Simulation summary

formula & space group & case & functional & remark & result \\
\hline
Cu$_3$Ag$_3$Zn$_2$ & No. 38 & - & r²SCAN & - & energy above hull 99 meV/atom; cohesive energy 2.87 eV/atom; states at Fermi level 0.25 per eV per atom; unenhanced Sommerfeld coefficient 4.64 mJ/(mol K²); density 9.37 g/cm³ \\
BaPr$_2$MnS$_5$ & No. 140 & - & r²SCAN & - & vibrational entropy (50 K) 39.6 J/(mol K); vibrational entropy (100 K) 116.1 J/(mol K); vibrational entropy (200 K) 235.8 J/(mol K); vibrational entropy (298 K) 316.8 J/(mol K); vibrational entropy (600 K) 468.0 J/(mol K); vibrational entropy (1000 K) 581.4 J/(mol K) \\
La$_2$RuCuN & No. 123 & - & r²SCAN & - & energy above hull 110 meV/atom; cohesive energy 5.18 eV/atom; states at Fermi level 0.39 per eV per atom; unenhanced Sommerfeld coefficient 4.55 mJ/(mol K²); density 7.28 g/cm³ \\
Mg2Al3CrS8 & R-3m & - & r²SCAN & - & vibrational entropy (50 K) 13 J/(mol K); vibrational entropy (100 K) 66 J/(mol K); vibrational entropy (200 K) 203 J/(mol K); vibrational entropy (298 K) 315 J/(mol K); vibrational entropy (600 K) 540 J/(mol K); vibrational entropy (1000 K) 714 J/(mol K) \\
Ag$_3$Zn$_2$Ga$_6$ & No. 166 & - & r²SCAN & - & energy above hull 90 meV/atom; cohesive energy 2.53 eV/atom; states at Fermi level 0.30 per eV per atom; unenhanced Sommerfeld coefficient 7.8 mJ/(mol K²); density 7.84 g/cm³ \\
Au$_7$ZnIn$_2$Sb$_2$ & No. 139 & - & r²SCAN & - & energy above hull 76 meV/atom; cohesive energy 3.03 eV/atom; states at Fermi level 0.36 per eV per atom; unenhanced Sommerfeld coefficient 10.2 mJ/(mol K²); density 11.99 g/cm³; formation energy with spin-orbit coupling -0.096 eV/atom \\
Ca$_3$RhSn & No. 69 & - & r²SCAN & - & energy above hull 97 meV/atom; cohesive energy 3.51 eV/atom; states at Fermi level 0.33 per eV per atom; unenhanced Sommerfeld coefficient 3.90 mJ/(mol K²); density 4.29 g/cm³; formation energy with spin-orbit coupling -0.521 eV/atom \\
TiOsTe & No. 216 & - & r²SCAN & - & lowest optical phonon at the zone centre (negative if imaginary) 188.3 cm⁻¹; mean linear thermal expansion coefficient at 300 K 6.684 10⁻⁶/K; mean Grüneisen parameter at 300 K 1.746; heat capacity at constant pressure at 300 K 70.41 J/(mol K); entropy at 298.15 K 92.79 J/(mol K) \\
Bi2ZnSnO6 & P21/c & - & r²SCAN & - & vibrational entropy (50 K) 32 J/(mol K); vibrational entropy (100 K) 86 J/(mol K); vibrational entropy (200 K) 185 J/(mol K); vibrational entropy (298 K) 262 J/(mol K); vibrational entropy (600 K) 421 J/(mol K); vibrational entropy (1000 K) 544 J/(mol K) \\
melt-quenched amorphous Ge$_{0.18}$As$_{0.32}$Se$_{0.31}$S$_{0.19}$ & - & - & r²SCAN+rVV10 & a learned potential made the glass & vibrational entropy at 300 K 4.46 k_B per atom; zero-point energy 31.8 meV/atom \\
NaCoNiAs$_2$ & No. 119 & - & r²SCAN & - & energy above hull 2 meV/atom; cohesive energy 3.59 eV/atom; states at Fermi level 0.52 per eV per atom; unenhanced Sommerfeld coefficient 6.10 mJ/(mol K²); density 5.96 g/cm³ \\
Rh$_2$Se$_3$ & No. 60 & - & r²SCAN & - & energy above hull 0.0 meV/atom; cohesive energy 4.20 eV/atom; states at Fermi level 0.06 per eV per atom; unenhanced Sommerfeld coefficient 0.75 mJ/(mol K²); density 8.02 g/cm³ \\
Mg6InAl & P4/mmm & - & r²SCAN & - & energy above hull 9 meV/atom; cohesive energy 2.08 eV/atom; states at Fermi level 0.38 per eV per atom; unenhanced Sommerfeld coefficient 7.20 mJ/(mol K²); density 2.78 g/cm³ \\
V$_5$Ge$_3$ & No. 193 & biaxially strained by -1.5% in the (0001) plane & PBEsol+DMFT & - & electronic heat capacity coefficient γ 30.080 mJ/(mol K²) \\
MnPd$_4$Pt$_4$ & No. 139 & - & r²SCAN & - & energy above hull 20 meV/atom; cohesive energy 4.93 eV/atom; states at Fermi level 0.99 per eV per atom; unenhanced Sommerfeld coefficient 21.06 mJ/(mol K²); density 15.49 g/cm³; formation energy with spin-orbit coupling -0.216 eV/atom \\
HfPdZn$_4$ & No. 191 & - & r²SCAN & - & energy above hull 27 meV/atom; cohesive energy 3.07 eV/atom; states at Fermi level 0.26 per eV per atom; unenhanced Sommerfeld coefficient 3.66 mJ/(mol K²); density 9.97 g/cm³; formation energy with spin-orbit coupling -0.341 eV/atom \\